DFT results

GFN1-xTB (tight binding) predicts that h-BN in P63/mmc (+1% uniaxial strain along [11-20]) has a softest optical mode frequency at q = 0 (negative if unstable) of 11.53 cm⁻¹.
DFT-HSE06 predicts that MgZn<sub>3</sub>Se<sub>3</sub>Te in P3m1 (+1% (11-20) biaxial strain, out-of-plane dimension fixed) has a softest optical mode frequency at q = 0 (negative if unstable) of 40.93 cm⁻¹.
DFT (LDA) predicts that AlSn3Cu2 in Fmm2 has a softest optical mode frequency at q = 0 (negative if unstable) of 66.92 cm⁻¹.
SevenNet-0 (machine-learned potential) gives the Ta-Nb-In compound TaNb<sub>6</sub>In in Pm-3 a softest optical mode frequency at q = 0 (negative if unstable) of 90.16 cm⁻¹.
HSE03 predicts that lanthanum platinum telluride (La<sub>2</sub>PtTe) in R-3m has a softest optical mode frequency at q = 0 (negative if unstable) of 69.20 cm⁻¹.
DFT-HSE06 predicts that magnesium vanadium oxide (MgV<sub>2</sub>O<sub>6</sub>) in C2/m (-1.6% isotropic strain within the (010) plane) has a softest optical mode frequency at q = 0 (negative if unstable) of 94.59 cm⁻¹.
DFT-PBEsol predicts that In<sub>4</sub>NAs<sub>2</sub>Sb in I-4 has a softest optical mode frequency at q = 0 (negative if unstable) of 46.93 cm⁻¹.
PET-OMat-S (machine-learned potential) gives the Ti-Co-Ag compound TiCo<sub>4</sub>Ag<sub>3</sub> in I4/mmm a softest optical mode frequency at q = 0 (negative if unstable) of 52.61 cm⁻¹.
PET-OMat-S (machine-learned potential) gives calcium lead tin telluride (CaPb<sub>2</sub>SnTe<sub>4</sub>) in P2/m a softest optical mode frequency at q = 0 (negative if unstable) of 12.03 cm⁻¹.
DFT-PBEsol gives the W-Ru-Ga compound WRu<sub>2</sub>Ga in Fm-3m a softest optical mode frequency at q = 0 (negative if unstable) of 120.8 cm⁻¹.
DFT-PBEsol gives NiAs-type SnCu in P63/mmc (+2% biaxial strain in the (0001) plane, other dimensions held) a softest optical mode frequency at q = 0 (negative if unstable) of 103.9 cm⁻¹.
DFT-PBEsol gives GeSiC<sub>2</sub> in P-4m2 (+2.4% isotropic strain within the (001) plane) a softest optical mode frequency at q = 0 (negative if unstable) of 281.6 cm⁻¹, a κ<sub>l</sub>,avg (300 K) of 186.1 W/(m·K), a κ<sub>lat</sub> ⊥ c at 300 K of 203.8 W/(m·K), a c-axis lattice thermal conductivity at 300 K of 150.7 W/(m·K) and a directionally averaged lattice thermal conductivity at 300 K without isotope scattering of 266.3 W/(m·K).
DFT-r2SCAN predicts that Na<sub>2</sub>TeO<sub>4</sub> in I4/mmm has a softest optical mode frequency at q = 0 (negative if unstable) of 62.53 cm⁻¹, an average high-frequency dielectric constant of 3.124, an orientationally averaged refractive index in the long-wavelength limit of 1.768 and a double refraction (n<sub>e</sub> − n<sub>o</sub>) of -0.108.
PET-OMat-S (machine-learned potential) gives V<sub>6</sub>CN<sub>5</sub> in P-3m1 a softest optical mode frequency at q = 0 (negative if unstable) of 105.0 cm⁻¹.
DFT-r2SCAN predicts that ScInN2 in Pmmn (-3% uniaxial strain along [001]) has a softest optical mode frequency at q = 0 (negative if unstable) of 127.6 cm⁻¹, a κ<sub>l</sub>,avg (300 K) of 14.80 W/(m·K) and a directionally averaged lattice thermal conductivity at 300 K without isotope scattering of 14.81 W/(m·K).
DFT-r2SCAN gives Sr4AsBiO in I4mm a softest optical mode frequency at q = 0 (negative if unstable) of 62.10 cm⁻¹, an average high-frequency dielectric constant of 7.353 and an orientationally averaged refractive index in the long-wavelength limit of 2.712.